Compound & Symmetry & System & Method & Remark & Result \\
\hline
Sr3AlSb3 & Cmce & Sb on Al's site & r2SCAN+rVV10 with HSE06 band edges & - & 300 K emission peak width (FWHM) for capture of a CBM electron by the +1 charge state 0.24 eV \\
ZnTi(BO3)2 & P21/c & Be on B's site & r2SCAN with HSE06 band edges & - & 300 K emission peak width (FWHM) for capture of a CBM electron by the 0 charge state 0.75 eV \\
cristobalite-type boron phosphate & #82 & v_B center & r2SCAN with HSE06 band edges & further charges may be stable & 300 K emission peak width (FWHM) for capture of a CBM electron by the -2 charge state 0.97 eV \\
HfBa2Se2S2 & #139 & Nb_Hf center & r2SCAN+rVV10 with HSE06 band edges & further charges may be stable & PL band width W(300 K) for hole capture by the 0 state 0.29 eV \\
fergusonite YNbO4 & C2/c & O vacancy, site 8f at 0.25 0.47 0.2 & r2SCAN with HSE06 band edges & further charges may be stable & PL band width W(300 K) for hole capture by the +1 state 0.65 eV \\
HfI4 (hafnium(IV) iodide) & #15 & Al_Hf center & r2SCAN+rVV10 with HSE06 band edges & - & 300 K emission peak width (FWHM) for capture of a CBM electron by the 0 charge state 0.50 eV \\
CaFe2O4-type strontium yttrium oxide & - & v_O center, on the 4c site with fractional coordinates (0.49, 0.25, 0.28) & DD-RSH-CAM & further charges may be stable & PL band width W(300 K) for hole capture by the +1 state 0.64 eV \\
wurtzite zinc(II) sulfide & - & H_i center & r2SCAN with HSE06 band edges & - & 300 K emission peak width (FWHM) for capture of a CBM electron by the 0 charge state 0.56 eV \\
InP (indium(III) phosphide) & - & Cu_In center & DD-RSH-CAM & further charges may be stable & PL band width W(300 K) for hole capture by the -2 state 0.24 eV \\
Bi2TeS2 & #160 & v_S center, at (0, 0, 0.83), Wyckoff 3a & r2SCAN+rVV10 with HSE06 band edges & further charges may be stable & PL band width W(300 K) for hole capture by the 0 state 0.34 eV \\
Ga3AlN4 & Cm & N vacancy, site 2a at 0.44 0 0.77 & r2SCAN with HSE06 band edges & - & PL band width W(300 K) for hole capture by the 0 state 0.50 eV \\
ordered Hf0.5Zr0.5O2 & #4 & Al_Zr center & r2SCAN with HSE06 band edges & further charges may be stable & 300 K emission peak width (FWHM) for capture of a CBM electron by the 0 charge state 0.71 eV \\
Al2GeSe & #122 & Ge_i center & r2SCAN with HSE06 band edges & - & PL band width W(300 K) for hole capture by the 0 state 0.31 eV \\
tetragonal lead titanium oxide & #99 & Pb_Ti center & r2SCAN with HSE06 band edges & further charges may be stable & 300 K emission peak width (FWHM) for capture of a CBM electron by the -1 charge state 0.64 eV \\
ZnInGaO4 (indium gallium zinc oxide) & #160 & Ce_Ga center & DD-RSH-CAM & further charges may be stable & PL band width W(300 K) for hole capture by the 0 state 0.75 eV \\
CaZnOS (calcium zinc oxysulfide) & #186 & S_O center & r2SCAN with HSE06 band edges & - & 300 K emission peak width (FWHM) for capture of a CBM electron by the +1 charge state 0.49 eV \\
Mg3ZnS4 & P-43m & interstitial Mg & r2SCAN with HSE06 band edges & further charges may be stable & PL band width W(300 K) for hole capture by the 0 state 0.62 eV \\
MgCN2 (magnesium cyanamide) & #166 & Li_Mg center & r2SCAN with HSE06 band edges & further charges may be stable & 300 K emission peak width (FWHM) for capture of a CBM electron by the 0 charge state 0.54 eV \\
Zn2CdS3 & #9 & v_Zn center, at (0.0, 0.25, 0.5), Wyckoff 4a & r2SCAN with HSE06 band edges & - & 300 K emission peak width (FWHM) for capture of a CBM electron by the -1 charge state 0.34 eV \\
CaSrSi & #62 & v_Si center & r2SCAN with HSE06 band edges & further charges may be stable & PL band width W(300 K) for hole capture by the +1 state 0.22 eV \\
Mg2GeS4 & Pnma & Ge vacancy & r2SCAN with HSE06 band edges & further charges may be stable & 300 K emission peak width (FWHM) for capture of a CBM electron by the +1 charge state 0.53 eV \\
BeSiP2 & #122 & v_Si center & r2SCAN with HSE06 band edges & further charges may be stable & 300 K emission peak width (FWHM) for capture of a CBM electron by the +1 charge state 0.35 eV \\
TiO2(B) & C2/m & N on O's site, site 4i at 0.26 0 0.15 & r2SCAN with HSE06 band edges & - & 300 K emission peak width (FWHM) for capture of a CBM electron by the 0 charge state 0.68 eV \\
Ga2Cu2SeS3 & #5 & Cr_Cu center & r2SCAN with HSE06 band edges & - & 300 K emission peak width (FWHM) for capture of a CBM electron by the +1 charge state 0.23 eV \\
MgZn3O4 & Pmn21 & N on O's site, site 2a at 0 0.17 0.62 & r2SCAN with HSE06 band edges & further charges may be stable & PL band width W(300 K) for hole capture by the -1 state 0.47 eV \\
Li2HfF6 & P-31m & Eu on Li's site & r2SCAN with HSE06 band edges & - & PL band width W(300 K) for hole capture by the +1 state 0.76 eV \\
ordered Sc0.125Al0.875N & #8 & Mg_Sc center & DFT-HSE06 & further charges may be stable & 300 K emission peak width (FWHM) for capture of a CBM electron by the 0 charge state 0.58 eV \\